monoclinic Hg3Zn2CdSe3Te3 (Cm); DFT-r2SCAN; cell volume (24 atoms): 721.3 Å³